Simulation summary

Task: estimate the r2SCAN+rVV10 result for La2SnTe5 (Pbam).
Answer: La 5d partial density of states at the Fermi level per eV per La atom 0.11, La 4f partial density of states at the Fermi level per eV per La atom 0.058, Sn 5s partial density of states at the Fermi level per eV per Sn atom 0.25, Sn 5p partial density of states at the Fermi level per eV per Sn atom 0.074, Te 5s partial density of states at the Fermi level per eV per Te atom 0.008 and Te 5p partial density of states at the Fermi level per eV per Te atom 0.37

Task: estimate the r2SCAN result for CaLaNi4In2 (Pmm2).
Answer: Ca 3d partial density of states at the Fermi level per eV per Ca atom 0.24, La 5d partial density of states at the Fermi level per eV per La atom 0.61, La 4f partial density of states at the Fermi level per eV per La atom 0.076, Ni 3d partial density of states at the Fermi level per eV per Ni atom 0.80, In 5s partial density of states at the Fermi level per eV per In atom 0.052 and In 5p partial density of states at the Fermi level per eV per In atom 0.44

Q: What does r2SCAN give for Pd2PtZn2 (Cmmm)?
A: The Pd 4d partial density of states at the Fermi level per eV per Pd atom is 0.21, the Pt 5d partial density of states at the Fermi level per eV per Pt atom is 0.13 and the Zn 3d partial density of states at the Fermi level per eV per Zn atom is 0.008.

Q: What does r2SCAN give for SrCu4Ag8 (I4/mmm)?
A: The Sr 4d partial density of states at the Fermi level per eV per Sr atom is 0.43, the Cu 3d partial density of states at the Fermi level per eV per Cu atom is 0.093 and the Ag 4d partial density of states at the Fermi level per eV per Ag atom is 0.038.

Task: estimate the r2SCAN result for Sc3Ru2RhSn3 (P-62m).
Answer: Sc 3d partial density of states at the Fermi level per eV per Sc atom 0.79, Ru 4d partial density of states at the Fermi level per eV per Ru atom 0.95, Rh 4d partial density of states at the Fermi level per eV per Rh atom 0.64, Sn 5s partial density of states at the Fermi level per eV per Sn atom 0.020 and Sn 5p partial density of states at the Fermi level per eV per Sn atom 0.55

Task: estimate the r2SCAN result for Zr2Au2Ga3 (Cmcm).
Answer: Zr 4d partial density of states at the Fermi level per eV per Zr atom 0.75, Au 5d partial density of states at the Fermi level per eV per Au atom 0.10, Ga 4s partial density of states at the Fermi level per eV per Ga atom 0.031 and Ga 4p partial density of states at the Fermi level per eV per Ga atom 0.22

Task: estimate the r2SCAN result for Zr3Rh2PdIn2Al (Amm2).
Answer: Zr 4d partial density of states at the Fermi level per eV per Zr atom 0.58, Rh 4d partial density of states at the Fermi level per eV per Rh atom 0.39, Pd 4d partial density of states at the Fermi level per eV per Pd atom 0.15, In 5s partial density of states at the Fermi level per eV per In atom 0.018, In 5p partial density of states at the Fermi level per eV per In atom 0.42 and Al 3p partial density of states at the Fermi level per eV per Al atom 0.33

Q: What does r2SCAN give for HfCuAl (P-6m2)?
A: The Hf 5d partial density of states at the Fermi level per eV per Hf atom is 0.92, the Cu 3d partial density of states at the Fermi level per eV per Cu atom is 0.12 and the Al 3p partial density of states at the Fermi level per eV per Al atom is 0.21.